PbTiO4 (P2/c), (010) surface by band alignment in G0W0 (on r2SCAN's bands) (remark: about 0.4 eV more on a face of like energy) -> E_vac − E_VBM (G0W0, lowest-energy surface) 7.89 eV, surface EA (G0W0) 4.92 eV
Lu₂YO₃(OH)Se (R3̄m), (0001) slab by band alignment in G0W0 (on r2SCAN's bands) -> E_vac − E_VBM (G0W0, lowest-energy surface) 3.18 eV, surface EA (G0W0) -0.56 eV
Li₂(NH₃)₂Te (C2/m), (001) slab by band alignment in G0W0 (on r2SCAN's bands) -> E_vac − E_VBM (G0W0, lowest-energy surface) 4.22 eV, surface EA (G0W0) -0.07 eV